Simulation summary

## LaSb3O9 [Cmcm, no. 63], H_i, defect formation energy minimized over growth conditions
r²SCAN with HSE06 band edges results
remark: further charges may be stable
formation energy with Fermi level in mid gap: -0.33 eV

## SnSrO3 [P21/c, no. 14]
r2SCAN results
energy above hull: 76 meV/atom
cohesive energy: 5.12 eV/atom
density: 6.05 g/cm³
formation energy with spin-orbit coupling: -2.401 eV/atom
measured: SnSrO3 (orthorhombic, Pnma): density = 6.56 g/cm³ (powder, X-ray density)

## C20H34N4O18U2 [P-1]
r²SCAN+SOC results
valence spin splitting: 0.00 meV
valence spin splitting coefficient α: 0.00 eV Å
conduction spin splitting: 0.00 meV
conduction spin splitting coefficient α: 0.00 eV Å

## IrK4O5 [I4, no. 79]
r2SCAN results
mean Bader basin volume (K): 19.7 Å³
mean Bader basin volume (Ir): 13.6 Å³
mean Bader basin volume (O): 16.3 Å³

## ordered Hf0.5Ti0.5O2 [P2/c, no. 13], Al_Ti
r²SCAN with HSE06 band edges results
zero phonon line (electron capture at charge 0): 3.85 eV
relaxation energy (electron capture at charge 0): 1.04 eV
mean phonon energy (electron capture at charge 0): 55 meV
lower bound on the Huang Rhys factor (electron capture at charge 0): 18.9
emission peak if radiative (electron capture at charge 0): 2.81 eV

## AlZn2CuSe4(102) surface [I-42m, no. 121]
the study of adsorption in HSE06 (starting from r²SCAN's structures) results
remark: at this coverage
adsorption energy of H by HSE06: 0.71 eV

## IrAl2O6 [P321, no. 150]
r2SCAN results
formation energy: -2.09 eV/atom

## BiSrO3 [C2/c, no. 15], CB electrons
HSE06+SOC results
highest power factor over relaxation time (with a coefficient of at least 100 microvolt per K, 600 K): 16 ×10¹⁰ W/(m K² s)

## ReLu2B6 [Pbam, no. 55]
r2SCAN results
nearest neighbours (B–B): 1.73 Å
nearest neighbours (Re–B): 2.33 Å
nearest neighbours (Lu–B): 2.55 Å

## La2Ir3ZnP4 [P-4m2]
r2SCAN results
mean interband ε2 from 800 to 2500 nm: 24

## cubic TaC
r2SCAN results
density: 14.43 g/cm³
energy above competing phases: -30 meV/atom
cohesive energy: 8.47 eV/atom
states at Fermi level: 0.30 per eV per atom
measured: density = 14.5 g/cm³ (fcc), cohesive energy = 1635 kJ/mol (B1)

## Sc2Se3 [C2/m, no. 12], As_Se, lattice site 8j, frac. coords. 0.25 0.34 0.76, grown under conditions where the defect forms most readily
r²SCAN with HSE06 band edges results
formation energy with Fermi level at valence band top (charge +3): 1.45 eV
formation energy with Fermi level at valence band top (charge +2): 1.40 eV
formation energy with Fermi level at valence band top (charge +1): 1.27 eV
formation energy with Fermi level at valence band top (charge 0): 1.38 eV
formation energy with Fermi level at valence band top (charge -1): 1.75 eV

## Ni2NbTeSe [Pnma, no. 62]
r²SCAN+rVV10 results
states at Fermi level with spin-orbit coupling: 0.60 per eV per atom

## In3Ag8Sr3 [Immm, no. 71]
r2SCAN results
electrons per atom (filled shells, Ag 4d): 9.9
band centre from the Fermi level (filled shells, Ag 4d): -4.91 eV
electrons per atom (filled shells, In 5s): 1.4
band centre from the Fermi level (filled shells, In 5s): -5.41 eV
electrons per atom (filled shells, In 5p): 2.5
band centre from the Fermi level (filled shells, In 5p): -2.70 eV

## Sn2InBa3O9 [P-3m1, no. 164]
r2SCAN results
Curie temperature: 83 K
mean field temperature: 108 K
Curie Weiss temperature: 108 K
magnon bandwidth: 498 meV

## ZnIn2SnSb4 [I-42m]
r²SCAN+SOC results
remark: The undoped crystal's own electrons and holes change the coefficient by 10 μV/K or more up to 10¹⁹ per cm³ at 300 K, up to 10¹⁹ at 600 K and up to 10²⁰ at 900 K, and the second set's often at heavier doping and lower temperature too. Those values, of which some even have their sign reversed, hang on the gap, and on giving electrons and holes the same relaxation time. r2SCAN usually makes a gap too narrow. HSE06 gives these bands a gap of 0.22 eV
undoped Seebeck coefficient (a, 300 K): -87 μV/K
undoped Seebeck coefficient (a, 600 K): -106 μV/K
undoped Seebeck coefficient (a, 900 K): -101 μV/K
undoped Seebeck coefficient (c, 300 K): -78 μV/K
undoped Seebeck coefficient (c, 600 K): -80 μV/K
undoped Seebeck coefficient (c, 900 K): -60 μV/K